{"compound": "monoclinic Nb2CdCl6", "space_group": "C2/m, no. 12", "method": "rVV10", "conventional cell volume [Å³]": 402.1, "number of atoms in the cell": 18, "volume per atom [Å³]": 22.34}
{"compound": "monoclinic RbInBr4", "space_group": "P21/c, no. 14", "method": "PET-OMat-S (machine-learned potential)", "conventional cell volume (Z = 2) [Å³]": 445.6}
{"compound": "rhombohedral Rb3Tl3PbO8", "space_group": "R-3m, no. 166", "method": "DFT-r2SCAN", "conventional cell volume (hexagonal axes) [Å³]": 799.2, "number of atoms in the cell": 45, "volume per atom [Å³]": 17.76}
{"compound": "hexagonal GdCuSi", "space_group": "P63/mmc, no. 194", "method": "DFT-r2SCAN", "conventional cell volume [Å³]": 114.7, "number of atoms in the cell": 6}
{"compound": "tetragonal Mg4Sb2O", "space_group": "I4/mmm, no. 139", "method": "DFT-PBE", "conventional cell volume (Z = 2) [Å³]": 280.6, "volume per atom [Å³]": 20.04}
{"compound": "cubic Li4CaCu3F12", "space_group": "Im-3, no. 204", "method": "DFT-r2SCAN", "conventional cell volume [Å³]": 393.2, "number of formula units Z": 2}
{"compound": "rhombohedral Pt3TeS4Se", "space_group": "R3, no. 146", "method": "optB88-vdW", "conventional cell volume (hexagonal axes) [Å³]": 563.1, "number of formula units Z": 3}
{"compound": "orthorhombic TiCoGe", "space_group": "Pnma, no. 62", "method": "DFT-r2SCAN", "conventional cell volume [Å³]": 164.4, "number of formula units Z": 4}
{"compound": "ferroelectric LiNbO3", "space_group": "R3c, no. 161", "method": "DFT-PBE", "conventional cell volume (hexagonal axes) [Å³]": 327.0, "number of atoms in the cell": 30}
{"compound": "trigonal BaMgLi2V2O8", "space_group": "P-3, no. 147", "method": "PET-OMAD-S (machine-learned potential)", "conventional cell volume (14 atoms) [Å³]": 168.3, "volume per atom [Å³]": 12.02}
{"compound": "cubic AlCu", "space_group": "Pm-3m, no. 221", "method": "DFT-PBE", "conventional cell volume (Z = 1) [Å³]": 26.74, "volume per atom [Å³]": 13.37}
{"compound": "monoclinic SiO2", "space_group": "C2/m, no. 12", "method": "DFT-r2SCAN", "conventional cell volume [Å³]": 1398, "number of formula units Z": 24}